Experimental results

When NbNi2Al (Fm-3m, Heusler) is measured, the Sommerfeld coefficient is 8 mJ/(mol K²).
Researchers measured CoSi1.015 and found that its Sommerfeld coefficient is 0.46 mJ/(mol K²).
When YbAs (heavy-fermion, low carrier density) is measured, the Sommerfeld coefficient is 270 mJ/(mol K²).
Researchers measured Tb (α') and found that its Sommerfeld coefficient is 3.7 mJ/(mol K²).
When MoC0.64 (η, hexagonal) is measured, the Sommerfeld coefficient is 3.8 mJ/(mol K²).
Researchers measured Pt (fcc) and found that its Sommerfeld coefficient is 6.7 mJ/(mol K²).
When PuCoIn5 is measured, the Sommerfeld coefficient is 200 mJ/(mol K²).
When YbFe4P12 (approximate, from C/T upturn below about 8 K) is measured, the Sommerfeld coefficient is 299 mJ/(mol K²).
When CeCoIn5 is measured, the Sommerfeld coefficient is 250 mJ/(mol K²).
Researchers measured Fe (low temperature) and found that its Sommerfeld coefficient is 5 mJ/(mol K²).
When Mn3SbN (P4/mmm, tetragonal antiperovskite, fit to specific heat below 10 K) is measured, the Sommerfeld coefficient is 7 mJ/(mol K²).
When UN is measured, the Sommerfeld coefficient is 50 mJ/(mol K²).
Researchers measured Fe2B and found that its Sommerfeld coefficient is 11 mJ/(mol K²).
Researchers measured Am (approximate) and found that its Sommerfeld coefficient is 2 mJ/(mol K²).
Researchers measured Sc and found that its Sommerfeld coefficient is 10 mJ/(mol K²).
When Sc3FeC4 (from C/T vs T^2 fit between 7 and 14 K) is measured, the Sommerfeld coefficient is 17 mJ/(mol K²).
Researchers measured Mg and found that its Sommerfeld coefficient is 1.3 mJ/(mol K²).
Researchers measured As and found that its Sommerfeld coefficient is 0.19 mJ/(mol K²).
When Sc0.757In0.243 (P63/mmc, D0_19, at 9.98 T, spin fluctuations quenched) is measured, the Sommerfeld coefficient is 10 mJ/(mol K²).
Researchers measured Ir2Ga9 (Pc, Rh2Ga9 type) and found that its Sommerfeld coefficient is 6.9 mJ/(mol K²).
When CePt2Si2 (P4/nmm, CaBe2Ge2 type, value reached near 2 K, 2 K) is measured, the Sommerfeld coefficient is 120 mJ/(mol K²).